{"compound": "MgScGa", "space_group": "P31m", "system": "neutral Ga vacancy (next to 6 Mg and 3 Sc), 27-atom cell, from the pure elements", "method": "PBEsol", "ΔEf [eV]": 1.8}
{"compound": "CsClF6", "space_group": "R-3", "method": "PET-MAD-S 1.6 (machine-learned potential)", "lowest optical-branch frequency at the BZ center (negative for an imaginary mode) [cm-1]": 72.38}
{"compound": "FeNiP", "space_group": "I-4m2", "method": "r2SCAN", "interband contribution to ε2 at 3 eV": 12, "interband contribution to ε2 at 5 eV": 7.1}
{"compound": "hexagonal N1 Sc2", "space_group": "P6₃mc, #186", "method": "r2SCAN", "shear elastic modulus [GPa]": 53.2, "E [GPa]": 136, "Poisson's ratio (μ)": 0.28, "mass per unit volume [g/cm3]": 3.58, "bulk modulus B [GPa]": 103, "universal anisotropy index A^U": 2.9}
{"compound": "cubic LaAlO₃ (110) on monoclinic HfSe₃ (001)", "method": "r²SCAN+rVV10 with HSE06 band edges", "ΔEv (LaAlO₃ relative to HfSe₃) [eV]": -1.43, "ΔEc (LaAlO₃ relative to HfSe₃) [eV]": 2.61}
{"compound": "non-crystalline Ge–As–Te–Se (30 at.% Ge, 30 at.% As, 28 at.% Te and 12 at.% Se)", "method": "r²SCAN+rVV10", "remark": "a learned potential made the glass", "optical dielectric constant": 14.2, "total static dielectric constant": 19.9}
{"compound": "cubic Hf1 W7", "space_group": "Im3̄m, #229", "method": "PBEsol", "average volume per atom [Å³/atom]": 16}
{"compound": "NaNbO2", "space_group": "P63/mmc", "system": "holes", "method": "HSE06 with spin–orbit coupling", "thermopower at 300 K for a doping level of 1e+18 cm⁻³ [μV K⁻¹]": 451, "thermopower at 300 K for a doping level of 1e+19 cm⁻³ [μV K⁻¹]": 258, "thermopower at 300 K for a doping level of 1e+20 cm⁻³ [μV K⁻¹]": 98, "thermopower at 300 K for a doping level of 1e+21 cm⁻³ [μV K⁻¹]": 27}
{"compound": "orthorhombic Ho(CO₃)(OH)", "space_group": "P2₁2₁2₁, #19", "method": "HSE06", "remark": "4f levels left out", "computed energy gap [eV]": 7.3}
{"compound": "triclinic C₅H₁₀N₇NaO₂", "space_group": "P1̄, #2", "method": "r²SCAN+rVV10", "energy separation ΔE to the next valence band [eV]": 0.01}
{"compound": "monoclinic Co3 Ni8", "space_group": "C2/m, #12", "method": "r2SCAN", "bulk modulus K [GPa]": 221}
{"compound": "monoclinic Cu1 Rh1 Sr1", "space_group": "C2/m, #12", "method": "r2SCAN", "computed energy gap [eV]": 0.0}